| Compound | Space group | Method | Volume of the conventional unit cell (Z = 1) [Å³] | Volume per atom [Å³] |
|---|---|---|---|---|
| NiAu3In8 intermetallic | Pm-3m | OFR2 | 264.9 | 22.07 |